First-principles data

r2SCAN+rVV10 run on Cd(NH3)2Cl2 (space group C2/m) finished: electron effective mass = 0.39 electron masses
r2SCAN+rVV10 shifted to the HSE06 gap run on Ba4PSe2Cl (space group P2/m) finished: computed onset above band gap = 0.16 eV, onset of direct absorption at 10 per μm = 2.53 eV, direct absorption at 589 nm = 7.4 per μm, efficiency of an ideal solar cell 0.5 μm thick by direct absorption = 28.9 %
r2SCAN meta-GGA run on Sr2PtGa3 (space group P6_3/mmc) finished: quadrupole coupling size (Ga) = 26.3 MHz, highest NQR line (Ga) = 13.2 MHz
DFT-LDA run on In2Te(100) (space group Cmcm), 4.3 Å film finished: work function = 4.63 eV